triclinic Sn2Se3S [P-1, #2], conduction electrons by r²SCAN + spin-orbit coupling (remark: The undoped crystal's own electrons and holes change the coefficient by 10 μV/K or more up to 10¹⁸ per cm³ at 600 K and up to 10¹⁹ at 900 K, and the second set's often at heavier doping and lower temperature too. Those values hang on the gap, and on giving electrons and holes the same relaxation time. r2SCAN usually makes a gap too narrow. HSE06 gives these bands a gap of 1.06 eV) -> maximum PF/τ at 300 K 8.6 ×10¹⁰ W/(m K² s), maximum PF/τ at 600 K 23 ×10¹⁰ W/(m K² s), maximum PF/τ at 900 K 38 ×10¹⁰ W/(m K² s)
hexagonal SmMgIn [P-62m, #189], conduction electrons by HSE06 -> maximum PF/τ at 300 K 1.5 ×10¹⁰ W/(m K² s), maximum PF/τ at 600 K 5.4 ×10¹⁰ W/(m K² s), maximum PF/τ at 900 K 10 ×10¹⁰ W/(m K² s)
orthorhombic AgGaSeS [I212121, #24], conduction electrons by HSE06 + spin-orbit coupling -> maximum PF/τ at 300 K 1.6 ×10¹⁰ W/(m K² s), maximum PF/τ at 600 K 4.3 ×10¹⁰ W/(m K² s), maximum PF/τ at 900 K 7.7 ×10¹⁰ W/(m K² s)
tetragonal samarium vanadate (SmVO4) [I41/amd, #141], valence-band holes by HSE06 -> maximum PF/τ at 300 K 23 ×10¹⁰ W/(m K² s), maximum PF/τ at 600 K 50 ×10¹⁰ W/(m K² s), maximum PF/τ at 900 K 61 ×10¹⁰ W/(m K² s)
tetragonal CuHg2BSe4 [I-4, #82], conduction electrons by r²SCAN + spin-orbit coupling (remark: The undoped crystal's own electrons and holes change the coefficient by 10 μV/K or more up to 10¹⁸ per cm³ at 300 K, up to 10¹⁸ at 600 K and up to 10¹⁹ at 900 K, and the second set's often at heavier doping and lower temperature too. Those values hang on the gap, and on giving electrons and holes the same relaxation time. r2SCAN usually makes a gap too narrow) -> maximum PF/τ at 300 K 2.4 ×10¹⁰ W/(m K² s), maximum PF/τ at 600 K 11 ×10¹⁰ W/(m K² s), maximum PF/τ at 900 K 23 ×10¹⁰ W/(m K² s)
monoclinic Mg2Ge2As3P [C2, #5], conduction electrons by HSE06 + spin-orbit coupling -> (PF/τ)_max (300 K, abs(S) ≥ 100 μV/K) 22 ×10¹⁰ W/(m K² s)
tetragonal MgGaAlTe4 [I-4, #82], conduction electrons by r²SCAN + spin-orbit coupling -> (PF/τ)_max (300 K, abs(S) ≥ 100 μV/K) 2.4 ×10¹⁰ W/(m K² s), (PF/τ)_max (600 K, abs(S) ≥ 100 μV/K) 6.5 ×10¹⁰ W/(m K² s), (PF/τ)_max (900 K, abs(S) ≥ 100 μV/K) 21 ×10¹⁰ W/(m K² s)
BaSn3O4 [P-62c], holes by r²SCAN + spin-orbit coupling -> maximum PF/τ at 300 K 8.5 ×10¹⁰ W/(m K² s), maximum PF/τ at 600 K 20 ×10¹⁰ W/(m K² s), maximum PF/τ at 900 K 27 ×10¹⁰ W/(m K² s)
tetragonal AgAuGa2Te4 [I-4, #82], conduction electrons by r²SCAN + spin-orbit coupling (remark: The undoped crystal's own electrons and holes change the coefficient by 10 μV/K or more up to 10¹⁸ per cm³ at 600 K and up to 10¹⁸ at 900 K, and the second set's often at heavier doping and lower temperature too. Those values hang on the gap, and on giving electrons and holes the same relaxation time. r2SCAN usually makes a gap too narrow. HSE06 gives these bands a gap of 0.58 eV) -> (PF/τ)_max (600 K, abs(S) ≥ 100 μV/K) 1.9 ×10¹⁰ W/(m K² s)
orthorhombic ErSeI [Pmmn, #59], conduction electrons by r²SCAN + spin-orbit coupling -> (PF/τ)_max (300 K, abs(S) ≥ 100 μV/K) 18 ×10¹⁰ W/(m K² s)
rhombohedral Tl2Sr(SeO4)2 [R-3m, #166], valence-band holes by r²SCAN + spin-orbit coupling -> maximum PF/τ at 300 K 25 ×10¹⁰ W/(m K² s), maximum PF/τ at 600 K 33 ×10¹⁰ W/(m K² s), maximum PF/τ at 900 K 33 ×10¹⁰ W/(m K² s)
monoclinic AgAlP2S6 [C2, #5], valence-band holes by r²SCAN + spin-orbit coupling -> maximum PF/τ at 300 K 15 ×10¹⁰ W/(m K² s), maximum PF/τ at 600 K 25 ×10¹⁰ W/(m K² s), maximum PF/τ at 900 K 28 ×10¹⁰ W/(m K² s)
BaAs2 [Pc], electrons by HSE06 + spin-orbit coupling -> (PF/τ)_max (300 K, abs(S) ≥ 100 μV/K) 3.4 ×10¹⁰ W/(m K² s), (PF/τ)_max (600 K, abs(S) ≥ 100 μV/K) 12 ×10¹⁰ W/(m K² s)
monoclinic arsenic selenide [P21/c, #14], valence-band holes by HSE06 + spin-orbit coupling -> maximum PF/τ at 300 K 10 ×10¹⁰ W/(m K² s), maximum PF/τ at 600 K 21 ×10¹⁰ W/(m K² s), maximum PF/τ at 900 K 29 ×10¹⁰ W/(m K² s)
rhombohedral La3YO6 [R-3, #148], conduction electrons by r²SCAN + spin-orbit coupling -> maximum PF/τ at 300 K 3.1 ×10¹⁰ W/(m K² s), maximum PF/τ at 600 K 8.4 ×10¹⁰ W/(m K² s), maximum PF/τ at 900 K 14 ×10¹⁰ W/(m K² s)
orthorhombic Ca2BiVO6 [Cmc21, #36], valence-band holes by r²SCAN + spin-orbit coupling -> maximum PF/τ at 300 K 8.7 ×10¹⁰ W/(m K² s), maximum PF/τ at 600 K 13 ×10¹⁰ W/(m K² s), maximum PF/τ at 900 K 16 ×10¹⁰ W/(m K² s)